Simulation summary

Q: What does r2SCAN give for Sr2YPt4Sn3 (P-4m2)?
A: The interband ε2 (3 eV) is 8.9 and the interband ε2 (5 eV) is 5.7.

Q: What does r2SCAN give for Mg3Hf2Zr2 (Cmmm)?
A: The interband ε2 (0.5 eV) is 47, the interband ε2 (0.75 eV) is 52, the interband ε2 (1 eV) is 43, the interband ε2 (1.25 eV) is 44, the interband ε2 (1.5 eV) is 45 and the interband ε2 (2 eV) is 30.